{"compound": "TiSn2S6", "space_group": "C2/m", "system": "sheet, 2 layers", "method": "PET-MAD-S 1.6+D3(BJ) (machine-learned potential)", "cleavage energy [J/m²]": 0.36}
{"compound": "Ge2Sb4SeTe7", "space_group": "Cm", "system": "sheet, 1 layer", "method": "rev-vdW-DF2", "cleavage energy [J/m²]": 0.40}
{"compound": "NbSn₃S₈", "space_group": "No. 164", "system": "freestanding sheet, 2 layers", "method": "PBE+D3(BJ)", "remark": "doubtful: the cells may differ in a second way, such as a distortion that only some of them made, so their differences needn't come from the stated change", "cleavage energy [J/m²]": 0.31}
{"compound": "NbSe₂ (niobium(IV) selenide)", "space_group": "No. 194", "system": "freestanding sheet, 4 layers", "method": "PBE+D3(BJ)", "cleavage energy [J/m²]": 0.58}